{"formula": "Co3NiSi2", "sg": "#11", "xc": "r2SCAN", "total spin moment [μB per formula unit]": 2.20}
{"formula": "SmCd3", "sg": "#194", "xc": "PBEsol", "remark": "4f moments left out", "total spin moment [μB per formula unit]": 0.00}
{"formula": "RuPt2Al4", "sg": "C2/m", "xc": "MS0", "total spin moment [μB per formula unit]": 0.34}
{"formula": "ZnBe3Se4", "sg": "#215", "xc": "r2SCAN+rVV10", "total spin moment [μB per formula unit]": 0.00}
{"formula": "BaFeO2F", "sg": "#123", "xc": "r2SCAN", "total spin moment [μB per formula unit]": 0.00}
{"formula": "TlAgIrF6", "sg": "#5", "xc": "r2SCAN", "total spin moment [μB per formula unit]": 1.00}
{"formula": "LiBaAsSe3", "sg": "P-3", "xc": "r2SCAN+D3", "total spin moment [μB per formula unit]": 0.00}
{"formula": "Ta3P", "sg": "P42/n", "xc": "r2SCAN", "total spin moment [μB per formula unit]": 0.00}
{"formula": "HfZr2Ta3Mn6", "sg": "Cmmm", "xc": "optB86b-vdW", "remark": "another spin order may be lower", "total spin moment [μB per formula unit]": 1.1}
{"formula": "Lu3(BO3)(CO3)3", "sg": "R3c", "xc": "r2SCAN", "total spin moment [μB per formula unit]": 0.00}
{"formula": "PuGe2", "sg": "C2/c", "xc": "LDA", "total spin moment [μB per formula unit]": 0.00}
{"formula": "NaLiCN2", "sg": "#129", "xc": "r2SCAN+rVV10", "total spin moment [μB per formula unit]": 0.00}
{"formula": "FeAl15Sn8O32", "sg": "P1", "xc": "HSEsol", "remark": "the magnetic order is undecided", "total spin moment [μB per formula unit]": 5.00}
{"formula": "LaNi2Si", "sg": "#166", "xc": "r2SCAN", "total spin moment [μB per formula unit]": 0.00}
{"formula": "Na2AuCoO4", "sg": "#6", "xc": "r2SCANh", "total spin moment [μB per formula unit]": 0.00}
{"formula": "YSiTe", "sg": "Pnma", "xc": "r2SCAN", "total spin moment [μB per formula unit]": 0.00}
{"formula": "CaBeSi2S6", "sg": "#125", "xc": "r2SCAN+rVV10", "total spin moment [μB per formula unit]": 0.00}
{"formula": "Sc3Mg2", "sg": "#166", "xc": "r2SCAN", "total spin moment [μB per formula unit]": 0.86}
{"formula": "Li7Mn4RhO12", "sg": "#5", "xc": "HSE06", "remark": "another spin order may be lower", "total spin moment [μB per formula unit]": 14.00}
{"formula": "La4RhSn", "sg": "P21/m", "xc": "r2SCAN", "total spin moment [μB per formula unit]": 0.00}
{"formula": "NaNiPO4", "sg": "#43", "xc": "r2SCAN+U", "total spin moment [μB per formula unit]": 0.00}
{"formula": "MnZn", "sg": "#221", "xc": "rSCAN", "remark": "other calculations of this phase find no net moment", "total spin moment [μB per formula unit]": 3.73}
{"formula": "Au3In2", "sg": "#164", "xc": "r2SCAN", "total spin moment [μB per formula unit]": 0.00}
{"formula": "HfTi3Nb", "sg": "P-1", "xc": "r2SCAN", "total spin moment [μB per formula unit]": 0.00}